Calculated properties

CaGa2P2 in R-3m by r²SCAN → shear modulus 52.4 GPa, Young's modulus 126 GPa, Poisson ratio 0.20, density 3.83 g/cm³, hydrostatic bulk modulus 71.1 GPa, universal anisotropy index 0.48 [lab value: CaGa2P2 (hexagonal, P63/mmc): density = 3.853 g/cm³ (single crystal, 200 K, X-ray density)]
rhombohedral KNbTe2 in #166 by r²SCAN → shear modulus 19 GPa, Young's modulus 47 GPa
cubic La3Tl in #221 by r²SCAN → shear modulus 22.1 GPa, Young's modulus 55.1 GPa, Poisson ratio 0.25, density 7.88 g/cm³, hydrostatic bulk modulus 36.5 GPa, universal anisotropy index 0.14
tetragonal Pd5Ti3 in #123 by r²SCAN → shear modulus 48.5 GPa, Young's modulus 133 GPa, Poisson ratio 0.37, density 9.13 g/cm³, hydrostatic bulk modulus 177 GPa, universal anisotropy index 3.1
TiFeIr4Zn2 in P4/mmm by r²SCAN → shear modulus 113 GPa, Young's modulus 295 GPa, Poisson ratio 0.30, density 15.1 g/cm³, hydrostatic bulk modulus 249 GPa, universal anisotropy index 0.50
Ba2AlS4 in P-1 by r2SCAN+rVV10 → shear modulus 19.7 GPa, Young's modulus 51.1 GPa, Poisson ratio 0.30, density 3.78 g/cm³, hydrostatic bulk modulus 41.0 GPa, universal anisotropy index 0.73
tetragonal Cu2Sc in #139 by r²SCAN → shear modulus 46 GPa, Young's modulus 122 GPa
LuNbO4 in C2/m by r²SCAN → shear modulus 40.3 GPa, Young's modulus 111 GPa, Poisson ratio 0.38, density 6.21 g/cm³, hydrostatic bulk modulus 151 GPa, universal anisotropy index 2.6
Ba3Ag3Al8 in Immm by r²SCAN → shear modulus 31.6 GPa, Young's modulus 78.0 GPa, Poisson ratio 0.23, density 4.58 g/cm³, hydrostatic bulk modulus 46.3 GPa, universal anisotropy index 0.60
rhombohedral Mg7Pd in #166 by r²SCAN → shear modulus 23.7 GPa, Young's modulus 61.3 GPa, Poisson ratio 0.30, density 2.86 g/cm³, hydrostatic bulk modulus 50.2 GPa, universal anisotropy index 5.8
orthorhombic NiSiY in #62 by r²SCAN → shear modulus 66 GPa, Young's modulus 167 GPa
tetragonal Al6TaTi in #123 by r²SCAN → shear modulus 109 GPa, Young's modulus 254 GPa
monoclinic C6Hf5Ta in #12 by r²SCAN → shear modulus 210 GPa, Young's modulus 498 GPa, Poisson ratio 0.18, density 13 g/cm³, hydrostatic bulk modulus 262 GPa, universal anisotropy index 0.01
Hf2Ni12P7 in P-6 by r²SCAN → shear modulus 78.9 GPa, Young's modulus 210 GPa, Poisson ratio 0.33, density 8.66 g/cm³, hydrostatic bulk modulus 210 GPa, universal anisotropy index 0.01
tetragonal GaPtTi2 in #139 by r²SCAN → shear modulus 54 GPa, Young's modulus 147 GPa
tetragonal InIr2Y5 in #140 by r²SCAN → shear modulus 24.3 GPa, Young's modulus 64.9 GPa, Poisson ratio 0.33, density 7.63 g/cm³, hydrostatic bulk modulus 64.6 GPa, universal anisotropy index 0.35
tetragonal Al2Ga2OsRu in #123 by r²SCAN → shear modulus 135 GPa, Young's modulus 329 GPa
monoclinic VPO4·2H2O in #14 by r2SCAN+U → shear modulus 36 GPa, Young's modulus 93 GPa
cubic Ba2IrO6 in #225 by r²SCAN → shear modulus 23.5 GPa, Young's modulus 62.9 GPa, Poisson ratio 0.34, density 6.84 g/cm³, hydrostatic bulk modulus 63.9 GPa, universal anisotropy index 0.22
trigonal Ga2La2PdPt3 in #156 by r²SCAN → shear modulus 34.9 GPa, Young's modulus 94.4 GPa, Poisson ratio 0.35, density 11.1 g/cm³, hydrostatic bulk modulus 102 GPa, universal anisotropy index 0.24
trigonal NaRhSe2 in #164 by r²SCAN → shear modulus 33.9 GPa, Young's modulus 86.0 GPa, Poisson ratio 0.27, density 5.77 g/cm³, hydrostatic bulk modulus 59.5 GPa, universal anisotropy index 0.36
triclinic BaCoO6Ra2 in #2 by r2SCAN+U → shear modulus 23 GPa, Young's modulus 60 GPa
hexagonal Fe3W4 in #191 by r²SCAN → shear modulus 98.0 GPa, Young's modulus 261 GPa, Poisson ratio 0.33, density 15.5 g/cm³, hydrostatic bulk modulus 256 GPa, universal anisotropy index 0.75
cubic Ba2O6SnTi in #225 by r²SCAN → shear modulus 108 GPa, Young's modulus 267 GPa, Poisson ratio 0.24, density 6.66 g/cm³, hydrostatic bulk modulus 169 GPa, universal anisotropy index 0.04
tetragonal ordered CdGe0.5Si0.5As2 in #82 by r2SCAN+rVV10 → shear modulus 32.5 GPa, Young's modulus 84.0 GPa, Poisson ratio 0.29, density 5.34 g/cm³, hydrostatic bulk modulus 67.2 GPa, universal anisotropy index 0.75
orthorhombic CuHfTe3Tl in #62 by r2SCAN+rVV10 → shear modulus 17 GPa, Young's modulus 43 GPa
trigonal FeO6PdSb in #163 by r2SCAN+U → shear modulus 94.3 GPa, Young's modulus 243 GPa, Poisson ratio 0.29, density 6.45 g/cm³, hydrostatic bulk modulus 183 GPa, universal anisotropy index 0.44
monoclinic Ca2NiZn2 in #12 by r²SCAN → shear modulus 18.1 GPa, Young's modulus 47.9 GPa, Poisson ratio 0.32, density 4.13 g/cm³, hydrostatic bulk modulus 44.9 GPa, universal anisotropy index 0.63
C8H16Mn3N6O16 in P-1 by r2SCAN+U+rVV10 → shear modulus 12.4 GPa, Young's modulus 33.2 GPa, Poisson ratio 0.33, density 2.16 g/cm³, hydrostatic bulk modulus 25.3 GPa, universal anisotropy index 6.8
monoclinic Au2PdZn6 in #12 by r²SCAN → shear modulus 37.0 GPa, Young's modulus 101 GPa, Poisson ratio 0.37, density 11.2 g/cm³, hydrostatic bulk modulus 128 GPa, universal anisotropy index 4.2
CaAu2ZnGa2 in P-3m1 by r²SCAN → shear modulus 23.9 GPa, Young's modulus 64.9 GPa, Poisson ratio 0.36, density 9.10 g/cm³, hydrostatic bulk modulus 71.3 GPa, universal anisotropy index 1.8
orthorhombic Pd2Ti in #71 by r²SCAN → shear modulus 55.2 GPa, Young's modulus 150 GPa, Poisson ratio 0.36, density 9.51 g/cm³, hydrostatic bulk modulus 176 GPa, universal anisotropy index 2.0